{"compound": "ScCoCuIn intermetallic", "space_group": "F4̄3m", "method": "r2SCAN meta-GGA", "unscreened Drude ħω_p [eV]": 3.66, "lowest volume plasmon energy Ep [eV]": 13.33, "plasmonic figure of merit −ε′/ε″ at 633 nm": 0.03, "opaque-surface solar absorptance α_sol [%]": 46, "VLT (10 nm film) [%]": 35, "mean imaginary part of the interband dielectric function from 800 to 2500 nm": 36}
{"compound": "LaNi₆Ga₆ intermetallic", "space_group": "Immm", "method": "r2SCAN meta-GGA", "Vzz at the La nucleus [×10²¹ V/m²]": -8.63, "η of the EFG at La": 0.56, "magnitude of CQ(La) [MHz]": 43.0, "highest nuclear quadrupole resonance frequency of lanthanum [MHz]": 8.91}
{"compound": "Ca₂PtZn intermetallic", "space_group": "P4/mmm", "method": "r2SCAN meta-GGA", "Vzz at the Ca nucleus [×10²¹ V/m²]": 0.45, "η of the EFG at Ca": 0.02, "magnitude of CQ(Ca) [MHz]": 0.441, "highest nuclear quadrupole resonance frequency of calcium [MHz]": 0.095, "Vzz at the Zn nucleus [×10²¹ V/m²]": 1.57, "η of the EFG at Zn": 0.00}
{"compound": "hafnium niobium nitride (HfNb₂N₃)", "space_group": "P6̄m2", "method": "HSE12s", "average volume per atom [A^3/atom]": 11}
{"compound": "UAsTe", "space_group": "I4/mmm", "method": "r2SCAN meta-GGA", "calculated density [g/cc]": 9.36, "experiment": "density 9.836 g/cm³ (UGeTe type, X-ray diffraction)"}
{"compound": "sodium gold antimonide (Na₅AuSb₂)", "space_group": "R3̄m", "method": "r2SCAN+rVV10", "conduction-band density-of-states effective mass [m0]": 1.6, "CB effective density of states at 300 K [cm^-3]": 4.9e+19, "energy of the next conduction band above the lowest one [eV]": 1.55, "mh [m0]": 0.71, "hole DOS mass mdh [m0]": 2.1, "effective DOS Nv (T = 300 K) [cm^-3]": 7.5e+19}
{"compound": "orthorhombic cesium perchlorate", "method": "r2SCAN meta-GGA", "me* [m0]": 0.56}
{"compound": "P2O5", "space_group": "Fdd2", "system": "O vacancy, site 16b at 0.08 0.31 0.02", "method": "r2SCAN with HSE06 band edges", "remark": "further charges may be stable", "emission FWHM at 300 K for electron capture in charge state +2 [eV]": 1.04}
{"compound": "KRbIn₂As₂O", "space_group": "Cm", "method": "DFT (PBEsol)", "remark": "without LO-TO splitting", "maximum zone-center phonon frequency (no LO-TO splitting) [cm⁻¹]": 563}
{"compound": "BaTeSe2", "space_group": "P4mm", "system": "+2% biaxial strain in the (001) plane", "method": "WC", "E_strain [meV per atom]": 11.02, "average in-plane stress (tensile positive) [GPa]": 2.671}
{"compound": "BaMgAu₄Zn₂ intermetallic", "space_group": "R3̄m", "method": "r2SCAN meta-GGA", "Fermi-level DOS projected onto Ba 5d orbitals (per eV per Ba atom)": 0.64, "Fermi-level DOS projected onto Au 5d orbitals (per eV per Au atom)": 0.058, "Fermi-level DOS projected onto Zn 3d orbitals (per eV per Zn atom)": 0.005}
{"compound": "TiNbO₃(PO₄)", "space_group": "Pc", "method": "r2SCAN meta-GGA", "energy gain on self-trapping of an excess electron [eV]": 0.16, "electron polaron level below the CBM [eV]": 0.99}
{"compound": "film of tetragonal copper indium sulfide (110) on monoclinic strontium metaniobate (010)", "method": "r2SCAN+rVV10", "interface separation energy [J/m^2]": 0.54, "d_min (film–substrate) [Å]": 2.19, "interface dipole potential [eV]": 1.24}
{"compound": "PNF₂", "space_group": "Cmc2₁", "system": "V_F", "method": "DD-RSH-CAM", "remark": "further charges may be stable", "transition level ε(+/0) measured from the VBM [eV]": 3.81, "transition level ε(+/0) measured down from the CBM [eV]": 6.83, "transition level ε(0/−) measured from the VBM [eV]": 6.02, "transition level ε(0/−) measured down from the CBM [eV]": 4.61}
{"compound": "ordered Mg₇In₀.₅Al₀.₅", "space_group": "P4/mmm", "method": "r2SCAN meta-GGA", "Im ε_inter at ħω = 0.5 eV": 118, "Im ε_inter at ħω = 0.75 eV": 72, "Im ε_inter at ħω = 1 eV": 52, "Im ε_inter at ħω = 1.25 eV": 42, "Im ε_inter at ħω = 1.5 eV": 23, "Im ε_inter at ħω = 2 eV": 11}
{"compound": "BaGe₂As₂", "space_group": "P4₂mc", "system": "V_As", "method": "DD-RSH-CAM", "transition level ε(+/0) measured from the VBM [eV]": 0.13, "transition level ε(+/0) measured down from the CBM [eV]": 0.51, "transition level ε(0/−) measured from the VBM [eV]": 0.28, "transition level ε(0/−) measured down from the CBM [eV]": 0.37}